Computed values

Within DFT (r2SCAN), Ga8O14Si(010) surface [#26] is found to have a surface energy γ of 1.62 J/m^2.

Within r2SCAN0, ordered Ba0.0625Sr0.25Ca0.6875O [#139] is found to have a formation energy from the elements of -3.06 eV atom⁻¹.

Rh4SiTi3 [#51] was studied in DFT (r2SCAN), where its average QTAIM charge of Ti equals 1.45 e, its average QTAIM charge of Rh equals -1.13 e and its average QTAIM charge of Si equals 0.15 e.

The (11-20) surface of ternary skutterudite Rh2Ge3Se3 [R-3] (ending in Ge over Ge2Se2, from the bulk band edges) was studied in DFT (r2SCAN), where its surface ionization energy equals 4.62 eV.

The 193Ir Mössbauer effect in InIrO6Sr [#163] was studied in DFT (r2SCAN), where its δ_IS (Ir, rel. to Ir metal) equals 1.63 mm/s.

LaMg7Ni5 [Imm2] was studied in DFT (r2SCAN), where its imaginary part of the interband dielectric function at 3 eV equals 13 and its imaginary part of the interband dielectric function at 5 eV equals 4.2.

CrMgO7P2 [#5] was studied in r2SCAN+U, where its d_33,max equals 6.9 pC/N, its e_33,max equals 0.82 C/m², its maximum effective transverse piezoelectric coefficient e31,f equals 1.52 C/m², its hydrostatic charge constant (d_h) equals 0.6 pC/N, its minimum principal converse piezoelectric coefficient d with the field along the polar axis equals -0.2 pC/N and its maximum shear piezoelectric coefficient equals 18.7 pC/N.

Within DFT (r2SCAN), OZr2 [#136] is found to have an imaginary part of the interband dielectric function at 3 eV of 16 and an imaginary part of the interband dielectric function at 5 eV of 9.2.

Within r2SCAN+U, AgO9Pu2Tl3 [#164] is found to have a net magnetization of 0.00 Bohr magnetons per atom.

Co3(BO3)2 [P21212] was studied in r2SCAN+U, where its electron density-of-states effective mass equals 21 mₑ, its N_c at 300 K equals 2.4e+21 cm^-3, its splitting between the lowest CB and the next like-spin CB equals 0.00 eV, its hole effective mass equals 21 mₑ, its DOS effective mass m*_DOS (holes) equals 20 mₑ and its effective density of states in the valence band at 300 K equals 2.2e+21 cm^-3.

ordered Cu3Te1.5Se0.5 [#146] was studied in DFT (r2SCAN), where its lowest optical phonon frequency at Γ (imaginary shown as negative) equals 46.39 1/cm.

Within r2SCAN+U, barium iron tantalate (Ba2FeTaO6) [#225] is found to have an unsigned on-site spin magnetic moment (Fe, w/ SOC) of 4.05 Bohr magnetons.